DFT results

We ran MACE-MPA-0+D3(BJ) (machine-learned potential) on SnSrTi₂O₆ [No. 99] (remark: doubtful: it relaxed to a cell whose proportions differ from the given one's by over 8%) and found that its unit-cell volume is 124.9 Å³ and its number of atoms in the cell is 10.
When AlBP₂ [No. 8] is calculated with LDA, the unit-cell volume (Z = 6) is 366.6 Å³.
When Ti₅Ru₆Sb₃ [No. 160] is calculated with r2SCAN, the unit-cell volume (hexagonal axes, 42 atoms) is 706.9 Å³.
When (ClO₂)RhF₅ [No. 14] is calculated with r2SCAN+rVV10, the unit-cell volume (Z = 4) is 466.9 Å³ and the volume per atom is 12.97 Å³.
When NaPtInPb [F-43m] is calculated with PBEsol, the unit-cell volume is 324.7 Å³, the number of formula units Z is 4 and the volume per atom is 20.29 Å³.
When Li₂PtGa₂ [No. 166] is calculated with r2SCAN+rVV10, the unit-cell volume (hexagonal axes, 15 atoms) is 208.7 Å³.
We ran r2SCAN+rVV10 on Mg₂In₂SeS₄ [No. 164] and found that its unit-cell volume (9 atoms) is 206.3 Å³.
We ran r2SCAN on PtCu6 [R-3m] and found that its unit-cell volume (hexagonal axes, 21 atoms) is 257.8 Å³.
We ran r2SCAN on Nb4VSi3 [P-31m] and found that its unit-cell volume (Z = 2) is 247.0 Å³ and its volume per atom is 15.44 Å³.
When rutile-type SiO₂ is calculated with SevenNet-l3i5 (machine-learned potential), the unit-cell volume is 48.25 Å³ and the number of formula units Z is 2.
We ran r2SCAN on Mg₄SnS₆ [No. 9] and found that its unit-cell volume is 1019 Å³ and its number of formula units Z is 4.
We ran optB86b-vdW on 1T-MoS₂ and found that its unit-cell volume (3 atoms) is 52.92 Å³ and its volume per atom is 17.64 Å³.
We ran rev-vdW-DF2 on B₂NSb [No. 187] and found that its unit-cell volume (Z = 1) is 62.45 Å³.
When Ca₃Sn₂GeTe₆ [No. 1] is calculated with PET-MAD-S 1.6 (machine-learned potential), the unit-cell volume is 384.8 Å³ and the number of atoms in the cell is 12.
When LuYAl₂O₆ [No. 225] is calculated with r2SCAN, the unit-cell volume (40 atoms) is 397.4 Å³.
We ran r2SCAN+rVV10 on K₂CaInSb₂ [No. 72] and found that its unit-cell volume is 860.9 Å³ and its number of atoms in the cell is 24.